First-principles data

crystal  symmetry  system  theory  remark  result  experimental value
Rb3MgH5  I4/mcm  Au substituting for Mg, 1 in 4  r2SCAN+D3(BJ)  -  net spin magnetization integrated over the cell 1 μ_B; maximum atom-resolved spin moment 0.117 μ_B  -
C$_{34}$H$_{26}$Co$_2$N$_8$O$_{10}$  P-1, triclinic  -  r2SCAN+rVV10  -  elastic constant C$_{24}$ 5.3 GPa; elastic constant C$_{25}$ -8.2 GPa; elastic constant C$_{26}$ -15.7 GPa; elastic constant C$_{34}$ -6.5 GPa; elastic constant C$_{35}$ -16.6 GPa; elastic constant C$_{36}$ -3.7 GPa  -
Pb2Cd3SSe4  Imm2  -  DFT-PBEsol  -  hole effective mass m$_h$* harmonically averaged over directions 0.353 m_0; arithmetic mean of the Voigt and Reuss shear moduli 14.13 GPa; polycrystalline Young's modulus (Hill) 36.34 GPa; VRH Poisson's ratio 0.285; longitudinal sound velocity v$_l$ (polycrystalline) 2.594 km/s  -
SrPtAl$_4$  Cmcm, orthorhombic  -  DFT (r2SCAN)  -  optical dielectric constant (real part, 633 nm) -6.9; optical dielectric constant (imaginary part, 633 nm) 19  -
As2S3  Pnma  -  r2SCAN+rVV10 shifted to the HSE06 gap  -  refractive index n$_a$ at 589 nm 3.28; n (E ∥ b, λ = 589 nm) 4.42; refractive index at 589 nm for light polarized along c 4.35  As2S3 (amorphous): refractive index = 2.4 (infrared), refractive index = 2.41 (at 5300 nm)
ordered GaAs$_{0.8}$Sb$_{0.2}$  R3m, rhombohedral  -  DFT (r2SCAN)  -  ΔE$_f$ -0.4 eV per atom  -
AgMgGaSe$_3$  Cm, monoclinic  vacant gallium site (Va$_{\mathrm{Ga}}$), at the allowed chemical potentials that minimize its formation energy  r2SCAN+rVV10 with HSE06 band edges  further charges may be stable  formation energy at the VBM for charge state +1 2.08 eV; formation energy at the VBM for charge state -1 2.56 eV; formation energy at the VBM for charge state -2 3.08 eV; formation energy at the VBM for charge state -3 4.57 eV  -
KSiH$_3$  P2$_1$/m, monoclinic  -  DFT (r2SCAN)  -  min. optical phonon freq. at Γ (imag. as negative) 77.88 cm-1  -
PuTiF$_7$  P2$_1$, monoclinic  -  DFT (r2SCAN)  -  m$_e$*[100] 3.2 m_0; b-axis electron effective mass 4.5 m_0; conduction-band effective mass normal to the (001) plane 21 m_0  -
Ba(OH)Cl·2H$_2$O  P4/nmm, tetragonal  -  r2SCAN+rVV10  -  elastic constant C$_{11}$ 72.4 GPa; elastic constant C$_{12}$ 19.3 GPa; elastic constant C$_{13}$ 16.8 GPa; elastic constant C$_{33}$ 42.3 GPa; elastic constant C$_{44}$ 9.9 GPa; elastic constant C$_{66}$ 20.6 GPa  -
P4/nmm BaHI(001) on top of P4$_2$/mnm TiO$_2$(100)  -  -  r2SCAN+rVV10 with HSE06 band edges  -  ΔE$_v$ (BaHI relative to TiO$_2$) 2.17 eV; ΔE$_c$ (BaHI relative to TiO$_2$) 2.28 eV  -
Na3VO3S  R3c  at 300 K  DFT (r2SCAN)  -  median mean free path of heat-carrying phonons 7.8 nm; median group speed of heat-conducting phonon modes 2.5 km/s; median lifetime of heat-carrying phonons 2.6 ps  -